First-principles data

- Na(110) on a TaN-terminated Ta2N(10−11) substrate: r2SCAN+rVV10 interface separation energy 1.16 J/m^2, min(W_sep, 2γ_metal) 0.526 J/m^2, contact angle 0 °, film–substrate separation 2.12 Å
- Pnma TiSi(110) on P63/mmc NbSe2(0001): r2SCAN+rVV10 work of separation per unit area 1.09 J/m^2, shortest nearest-neighbor distance across the interface 2.42 Å, contact potential -1.65 eV
- Fm-3m NdSe(100)/Pmn21 Ag3PS4(100) stack: r2SCAN+rVV10 (remark: this method failed a lab check: work of separation) work of separation per unit area 1.39 J/m^2
- I4/m Nb5Se4(100) on P21/m TaSe3(001): r2SCAN+rVV10 work of separation per unit area 0.664 J/m^2, shortest nearest-neighbor distance across the interface 2.63 Å, contact potential -1.51 eV
- Zn(0001) on a LaScO3(001) substrate: r2SCAN+rVV10 (remark: this method failed a lab check: a work of adhesion's change between two substrates) interface separation energy 0.87 J/m^2, min(W_sep, 2γ_metal) 0.87 J/m^2, contact angle 59 °
- F-43m ZnTe(110)/Ama2 Sr2GeSe4(100) stack: r2SCAN+rVV10 work of separation per unit area 0.60 J/m^2, shortest nearest-neighbor distance across the interface 2.49 Å, interface dipole potential 1.12 eV
- Pnma NiSi(011)/F-43m CdTe(100) stack: r2SCAN+rVV10 (remark: this method failed a lab check: work of separation) work of separation per unit area 1.16 J/m^2
- Pnma Ca3AsN(110)/I41/amd HfSiO4(100) stack: r2SCAN+rVV10 work of separation per unit area 1.01 J/m^2, shortest nearest-neighbor distance across the interface 2.37 Å, interface dipole potential -0.97 eV
- Fm-3m ZrN(100) on Pnnm Zr2Se(100): r2SCAN+rVV10 work of separation per unit area 1.30 J/m^2, shortest nearest-neighbor distance across the interface 2.28 Å, contact potential -1.75 eV
- Sr(001) on a TaN-terminated ε-TaN-type TaN(0001) substrate: r2SCAN+rVV10 (remark: this method failed its lab check) interface separation energy 2.63 J/m^2, min(W_sep, 2γ_metal) 0.84 J/m^2, contact angle 0 °
- R3m Sb2TeSe2(0001)/Fm-3m GeTe(111) stack: r2SCAN+rVV10 work of separation per unit area 0.45 J/m^2, shortest nearest-neighbor distance across the interface 3.21 Å
- Im-3m V(100)/Fm-3m PmPo(100) stack: r2SCAN+rVV10 work of separation per unit area 1.68 J/m^2, shortest nearest-neighbor distance across the interface 2.79 Å, contact potential 0.905 eV
- Sn(100) on ZrO2(111) (baddeleyite structure): r2SCAN+rVV10 (remark: this method failed a lab check: a work of adhesion's change between two substrates) interface separation energy 0.470 J/m^2, min(W_sep, 2γ_metal) 0.473 J/m^2, contact angle 102 °
- P4/mmm MnIr(101)/P21/c La2Si2O7(001) stack: r2SCAN+rVV10 (remark: this method failed a lab check: work of separation) work of separation per unit area 1.35 J/m^2
- C2/c PrNbO4(110)/P63mc CdS(11-20) stack: r2SCAN+rVV10 work of separation per unit area 0.74 J/m^2, shortest nearest-neighbor distance across the interface 2.19 Å, interface dipole potential -1.04 eV
- Fm-3m Pt(110)/F-43m SiGe(110) stack: r2SCAN+rVV10 (remark: this method failed a lab check: work of separation) work of separation per unit area 5.07 J/m^2
- Pnnm FeP2(010) on I-42d CuAlSe2(103): r2SCAN+rVV10 work of separation per unit area 1.14 J/m^2, shortest nearest-neighbor distance across the interface 2.18 Å, interface dipole potential 0.109 eV
- Fm-3m RbH(100)/P212121 KAs(001) stack: r2SCAN+rVV10 work of separation per unit area 0.25 J/m^2, shortest nearest-neighbor distance across the interface 2.84 Å, interface dipole potential -0.14 eV
- Fm-3m GeTe(110)/R-3m LaSb5O12(10-14) stack: r2SCAN+rVV10 work of separation per unit area 0.85 J/m^2, shortest nearest-neighbor distance across the interface 1.79 Å, interface dipole potential -0.14 eV
- I4/mcm Hf2Si(211)/P63/mmc MoTe2(0001) stack: r2SCAN+rVV10 (remark: this method failed a lab check: work of separation) work of separation per unit area 0.99 J/m^2
- Fm-3m Rh(110)/Pnnm NiSb2(110) stack: r2SCAN+rVV10 work of separation per unit area 4.11 J/m^2, shortest nearest-neighbor distance across the interface 2.64 Å, contact potential -0.162 eV
- F-43m BAs(110)/P-4m2 InGaAs2(112) [zincblende (110)] stack: r2SCAN+rVV10 work of separation per unit area 1.36 J/m^2, shortest nearest-neighbor distance across the interface 2.06 Å, interface dipole potential 0.73 eV
- P63/mmc Ti2AlN(0001)/P41212 TeO2(110) stack: r2SCAN+rVV10 (remark: this method failed a lab check: work of separation) work of separation per unit area 6.17 J/m^2
- Cmcm VB(010)/Aem2 Ta3S2(010) stack: r2SCAN+rVV10 work of separation per unit area 2.06 J/m^2, shortest nearest-neighbor distance across the interface 2.26 Å, contact potential -0.672 eV
- P42/mnm GeO2(100) on Pbcn AlTaO4(010), fit 2: r2SCAN+rVV10 work of separation per unit area 0.671 J/m^2, shortest nearest-neighbor distance across the interface 1.77 Å, interface dipole potential 0.417 eV
- Fddd RuAl2(001)/Pnma GeSe(100) stack: r2SCAN+rVV10 work of separation per unit area 1.19 J/m^2, shortest nearest-neighbor distance across the interface 2.40 Å, interface dipole potential 0.48 eV
- I4/mcm W2B(001)/Fd-3m SrPd2(100) stack: r2SCAN+rVV10 work of separation per unit area 3.44 J/m^2, shortest nearest-neighbor distance across the interface 2.58 Å, contact potential 1.31 eV
- P63/mmc Ti(10-11)/P-1 Te3SeO8(001) stack: r2SCAN+rVV10 (remark: this method failed a lab check: work of separation) work of separation per unit area 6.87 J/m^2
- I4/mmm In(001) on I4/mmm TiGa3(112): r2SCAN+rVV10 work of separation per unit area 1.41 J/m^2, shortest nearest-neighbor distance across the interface 2.82 Å, contact potential -0.154 eV
- P63/mmc Hf(0001)/P-421c Pd4S(100) stack: r2SCAN+rVV10 work of separation per unit area 5.12 J/m^2, shortest nearest-neighbor distance across the interface 2.57 Å, contact potential -0.253 eV
- Fm-3m Pd(111)/Fd-3m ZrMo2(111) stack: r2SCAN+rVV10 work of separation per unit area 5.21 J/m^2, shortest nearest-neighbor distance across the interface 2.66 Å, contact potential 0.66 eV
- P42/mnm IrO2(110)/Cmcm BaZnOS(010) stack: r2SCAN+rVV10 (remark: this method failed a lab check: work of separation) work of separation per unit area 1.98 J/m^2